{"formula": "Co2 Rh3 Ru3", "sg": "No. 25", "xc": "PBEsol+DMFT", "electronic specific heat coefficient [mJ/(mol K²)]": 40.832}
{"formula": "Pd3 Rh2", "sg": "No. 166", "xc": "PBEsol+DMFT", "electronic specific heat coefficient [mJ/(mol K²)]": 22.065}
{"formula": "Zr2Mo2C3N", "sg": "R-3m", "xc": "PBEsol+DMFT", "electronic specific heat coefficient [mJ/(mol K²)]": 7.488}
{"formula": "Co1 Cr8", "sg": "No. 139", "case": "under uniaxial strain of -2.4% in the [100] direction", "xc": "PBEsol+DMFT", "electronic specific heat coefficient [mJ/(mol K²)]": 50.283}
{"formula": "Nb2 Pt1 S10 Sn2", "sg": "No. 164", "xc": "PBEsol+DMFT", "electronic specific heat coefficient [mJ/(mol K²)]": 15.21}
{"formula": "Pt5Ni", "sg": "P-62m", "case": "(10-10) surface, 4.1 Å film", "xc": "PBEsol+DMFT", "electronic specific heat coefficient [mJ/(mol K²)]": 52.662}
{"formula": "Fe2Zr2CSi2", "sg": "C2/m", "xc": "PBEsol+DMFT", "electronic specific heat coefficient [mJ/(mol K²)]": 8.435}
{"formula": "Pd2 Se3 (0001) surface", "sg": "No. 167", "case": "8.2 Å thick film", "xc": "PBEsol+DMFT", "electronic specific heat coefficient [mJ/(mol K²)]": 18.310}
{"formula": "MnP-type VS", "xc": "PBEsol+DMFT", "electronic specific heat coefficient [mJ/(mol K²)]": 7.310}
{"formula": "Al1 Ru3", "sg": "No. 225", "case": "at the lattice parameters of Fe₃Al", "xc": "PBEsol+DMFT", "electronic specific heat coefficient [mJ/(mol K²)]": 14.304}
{"formula": "Cu1 P4 Pd3 Sr2", "sg": "No. 115", "case": "(001) in-plane biaxial strain of -3%", "xc": "PBEsol+DMFT", "electronic specific heat coefficient [mJ/(mol K²)]": 7.40}
{"formula": "Rh2Sn3Ge", "sg": "Fmm2", "case": "on the lattice of Rh2InSn3", "xc": "PBEsol+DMFT", "electronic specific heat coefficient [mJ/(mol K²)]": 6.492}